Compound  Space group  System  Functional  Remark  Result
In6TlNa2  R-3m  -  DFT (r2SCAN)  -  absorption cross section per unit volume of a small sphere in water from 400 to 700 nm 12 μm²/μm³; absorption cross section per unit volume of a small sphere in water from 700 to 1350 nm 2.1 μm²/μm³
potassium cuprate(III) (010)/AlInN2 (010) [wurtzite (10-10)]  -  -  r2SCAN+rVV10  -  ideal work of separation 0.49 J m⁻²; shortest nearest-neighbor distance across the interface 2.69 Å; interfacial dipole energy -1.47 eV
MoWSTe3  Pm  substitutional Cl impurity at the Te site (ClTe) (site 3 of 6), substitution level 1/12  PBEsol+DMFT  -  largest persistent d-electron local moment in the paramagnet 0.117 μB; largest instantaneous d-shell moment m_inst 1.746 μB
RhLaSbO6  P312  -  DFT (r2SCAN)  -  mean onsite force constant of the lanthanum atoms 128 N/m; mean onsite force constant of the rhodium atoms 584 N/m; mean onsite force constant of the antimony atoms 531 N/m; mean onsite force constant of the oxygen atoms 208 N/m
KSr4Sb3O12  Im-3m  -  r2SCAN shifted to the HSE06 gap  -  energy at which direct absorption first reaches 10 per micrometre 5.52 eV; coefficient of direct absorption for 589 nm light 0.00 per μm; limiting efficiency of a 0.5-micrometre-thick solar cell based on the direct absorption spectrum 0.0 %
GdPb2SbO6  C2/m  -  r2SCAN shifted to the HSE06 gap  -  refractive index (589 nm, nearly ⊥ ab plane) 2.34; index of refraction for b-polarized light (589 nm) 2.34; n(589 nm) at 9° from the a axis 2.35
AlScN2  P3m1  uniaxial strain ∥ [11-20]: -1.5%  DFT (PBEsol)  without LO-TO splitting  ω_max(Γ) 669 cm⁻¹
In2Lu4O9  P-3c1  -  r2SCAN+rVV10  -  compression modulus 171 GPa
niobium diarsenide (20-1) on InGaO3 (10-12)  -  -  r2SCAN+rVV10 with HSE06 band edges  this method failed a lab check: a barrier's change between two metals on one substrate  n-type Schottky barrier height -0.07 eV; p-type Schottky barrier height 3.37 eV
Ti2Mg2SrO7  Imm2  -  DFT (PBEsol)  doubtful: two programs disagree under PBEsol  minimum optical phonon frequency ω_min at the Γ point (imaginary modes negative) -129.2 cm⁻¹
Rh2CaSi  P63/mmc  -  DFT (r2SCAN)  -  electronic DOS at the Fermi energy 0.48 per eV per atom
phosphorus oxynitride  Cc  -  DFT (r2SCAN)  -  energy above the convex hull 55 meV atom⁻¹; cohesive energy of the solid 4.90 eV per atom; volumetric mass density 2.99 g/cm³